Simulation summary

1. malayaite (CaSnSiO5): SevenNet-0 (machine-learned potential) unit cell volume (32 atoms) 406.9 Å³, volume per atom 12.72 Å³
2. Ti5IrGa2 (I4/mmm): MACE-MPA-0 (machine-learned potential) unit cell volume 253.7 Å³, number of formula units Z 2
3. Hf3Ta3W2C8 (P2/m): r2SCAN conventional cell volume (Z = 1) 181.4 Å³, volume per atom 11.34 Å³
4. Ag5Pd (P-62m): SG4 unit-cell volume (Z = 1) 97.66 Å³
5. fergusonite samarium niobate: revPBE+D3 cell volume (Z = 4) 312.2 Å³
6. Mg2CdS3 (Fdd2): PET-OMAD-S (machine-learned potential) conventional cell volume (Z = 16) 2230 Å³
7. LuGaO3 (Imma): MACE-MPA-0 (machine-learned potential) unit cell volume (Z = 4) 222.6 Å³
8. Sn3SeTe2 (P-3m1, no. 164): r2SCAN+rVV10 cell volume (Z = 1) 180.4 Å³
9. Fe5Ge3 (C2/c, no. 15): r2SCAN volume of the conventional unit cell 417.9 Å³, number of atoms in the cell 32
10. BaMgC2O6 (R-3): LDA+U volume of the unit cell (hexagonal axes) 346.5 Å³, number of atoms in the cell 30
11. MnIrCo4 (F-43m, no. 216): r2SCAN cell volume V 288.6 Å³, number of formula units Z 4, volume per atom 12.03 Å³
12. K2TlCrCl6 (P21/c): r2SCAN+U+rVV10 volume of the conventional unit cell (Z = 2) 548.6 Å³
13. BaMg2Hg3O6 (C2/m, no. 12): PBEsol unit cell volume (24 atoms) 381.5 Å³
14. ZrHfSn (P4/nmm, no. 129): PBEsol volume of the conventional unit cell (6 atoms) 132.0 Å³
15. Sr2CdSi (Amm2, no. 38): r2SCAN-L volume of the conventional unit cell (Z = 2) 253.1 Å³
16. InAl5As3Sb3 (P3m1): rev-vdW-DF2 unit cell volume 329.6 Å³, number of formula units Z 1